Calculated properties

formula  symmetry  theory  result
W4Ru3Co  Fmmm  PBEsol  cell volume V 452.0 Å³; number of atoms in the cell 32
Sc2RuZn5  Pn-3m  r²SCAN  cell volume V (16 atoms) 247.2 Å³; volume per atom 15.45 Å³
Ti3SnO7  P2_1  r²SCAN  cell volume V (22 atoms) 265.3 Å³
LuScAl2O6  R3  MACE-MPA-0+D3(BJ) (machine-learned potential)  cell volume V (hexagonal axes, 30 atoms) 297.6 Å³
Sr7PdRh8Te8O48  C2  r²SCAN  cell volume V (Z = 2) 1983 Å³; volume per atom 13.77 Å³
AuZn2  C2/m  HSE06  cell volume V (12 atoms) 188.3 Å³
CoNiB2  Pmc2_1  LDA  cell volume V 60.50 Å³; number of formula units Z 2
Ag4TiS4  I-42m  r²SCAN  cell volume V (Z = 2) 391.4 Å³; volume per atom 21.74 Å³